DFT results

crystal; space group; functional; result
niobium gallium carbide MAX phase (Nb2GaC); -; r2SCAN, quasi-harmonic to first order, at constant pressure, with the electrons' part, if any; r2SCAN isobaric heat capacity at 300 K 84.8 J/(mol K)
Bi1 Ga2 La6; Immm; DFT-r2SCAN; "energy above the convex hull 66 meV per atom; cohesive energy Ec 4.08 eV/atom; D(EF) 0.77 per eV per atom; bare Sommerfeld coefficient 16.38 mJ/(mol K²); density 6.69 g/cc; E_form (SOC) -0.565 eV/atom"